{"compound": "NiCu", "space_group": "P6_3/mmc", "method": "r²SCAN", "Fermi-level DOS projected onto Ni 3d orbitals (per eV per Ni atom)": 0.86, "Fermi-level DOS projected onto Cu 3d orbitals (per eV per Cu atom)": 0.11}
{"compound": "Sc4Pt5", "space_group": "P6_3/mcm", "method": "r²SCAN", "Fermi-level DOS projected onto Sc 3d orbitals (per eV per Sc atom)": 0.52, "Fermi-level DOS projected onto Pt 5d orbitals (per eV per Pt atom)": 0.14}
{"compound": "Ti2ZnAl3", "space_group": "Cmmm", "method": "r²SCAN", "Fermi-level DOS projected onto Ti 3d orbitals (per eV per Ti atom)": 1.05, "Fermi-level DOS projected onto Zn 3d orbitals (per eV per Zn atom)": 0.018, "Fermi-level DOS projected onto Al 3p orbitals (per eV per Al atom)": 0.15}
{"compound": "SrLaC4", "space_group": "C2/m", "method": "r²SCAN", "Fermi-level DOS projected onto Sr 4d orbitals (per eV per Sr atom)": 0.14, "Fermi-level DOS projected onto La 5d orbitals (per eV per La atom)": 0.45, "Fermi-level DOS projected onto La 4f orbitals (per eV per La atom)": 0.068, "Fermi-level DOS projected onto C 2p orbitals (per eV per C atom)": 0.11}
{"compound": "Au3HfTe4", "space_group": "P-43m", "method": "r2SCAN+rVV10", "Fermi-level DOS projected onto Au 5d orbitals (per eV per Au atom)": 0.25, "Fermi-level DOS projected onto Hf 5d orbitals (per eV per Hf atom)": 0.52, "Fermi-level DOS projected onto Te 5s orbitals (per eV per Te atom)": 0.006, "Fermi-level DOS projected onto Te 5p orbitals (per eV per Te atom)": 0.51}
{"compound": "3R-calcium digermanide", "space_group": "R-3m", "method": "r²SCAN", "Fermi-level DOS projected onto Ca 3d orbitals (per eV per Ca atom)": 0.22, "Fermi-level DOS projected onto Ge 4s orbitals (per eV per Ge atom)": 0.016, "Fermi-level DOS projected onto Ge 4p orbitals (per eV per Ge atom)": 0.063}
{"compound": "ZrTi2Pd8", "space_group": "C2/m", "method": "r²SCAN", "Fermi-level DOS projected onto Zr 4d orbitals (per eV per Zr atom)": 0.79, "Fermi-level DOS projected onto Ti 3d orbitals (per eV per Ti atom)": 1.16, "Fermi-level DOS projected onto Pd 4d orbitals (per eV per Pd atom)": 0.20}
{"compound": "LaMgAu4Al2", "space_group": "R-3m", "method": "r²SCAN", "Fermi-level DOS projected onto La 5d orbitals (per eV per La atom)": 0.90, "Fermi-level DOS projected onto La 4f orbitals (per eV per La atom)": 0.085, "Fermi-level DOS projected onto Au 5d orbitals (per eV per Au atom)": 0.087, "Fermi-level DOS projected onto Al 3p orbitals (per eV per Al atom)": 0.53}